First-principles data

| crystal | space group | functional | remark | result |
|---|---|---|---|---|
| tetragonal TaNi4P2 | P4_2/mnm, #136 | r2SCAN+rVV10 | - | intermediate-to-maximum principal plasma frequency ratio 0.90; fraction of incident solar radiation absorbed by a flat surface 44 %; visible light transmittance of a film 10 nm thick 30 %; localized surface plasmon resonance quality factor −ε1/ε2 at 633 nm 0.00; reflectance R at λ = 633 nm 49 %; reflectance difference between polarizations at 633 nm 5 points |
| trigonal Hf2CoCuGe2 | P3m1, #156 | r2SCAN | only rough, in a semimetal | intermediate-to-maximum principal plasma frequency ratio 1 |
| Rb3Cd4 | Cmcm | r2SCAN | - | intermediate-to-maximum principal plasma frequency ratio 0.87; fraction of incident solar radiation absorbed by a flat surface 41 %; visible light transmittance of a film 10 nm thick 49 %; localized surface plasmon resonance quality factor −ε1/ε2 at 633 nm 0.47; reflectance R at λ = 633 nm 52 %; reflectance difference between polarizations at 633 nm 26 points |
| ZrMoN | P4/nmm | r2SCAN | - | intermediate-to-maximum principal plasma frequency ratio 1; fraction of incident solar radiation absorbed by a flat surface 48 %; visible light transmittance of a film 200 nm thick 0.00 %; localized surface plasmon resonance quality factor −ε1/ε2 at 555 nm 0.00; reflectance R at λ = 555 nm 40 %; reflectance difference between polarizations at 555 nm 4 points |
| Nd4AsTe3 | C2/m | r2SCAN+rVV10 | - | intermediate-to-maximum principal plasma frequency ratio 0.90; fraction of incident solar radiation absorbed by a flat surface 57 %; localized surface plasmon resonance quality factor −ε1/ε2 at 800 nm 0.61; reflectance R at λ = 800 nm 52 %; reflectance difference between polarizations at 800 nm 13 points |
| CsCuMgTe3 | Cmcm | r2SCAN | - | intermediate-to-maximum principal plasma frequency ratio 0.14; fraction of incident solar radiation absorbed by a flat surface 61 %; localized surface plasmon resonance quality factor −ε1/ε2 at 1550 nm 3.36; reflectance R at λ = 1550 nm 43 %; reflectance difference between polarizations at 1550 nm 84 points |
| monoclinic YC | C2/m, #12 | r2SCAN+rVV10 | - | intermediate-to-maximum principal plasma frequency ratio 0.99; fraction of incident solar radiation absorbed by a flat surface 52 %; visible light transmittance of a film 10 nm thick 44 %; localized surface plasmon resonance quality factor −ε1/ε2 at 633 nm 0.03; reflectance R at λ = 633 nm 42 %; reflectance difference between polarizations at 633 nm 9 points |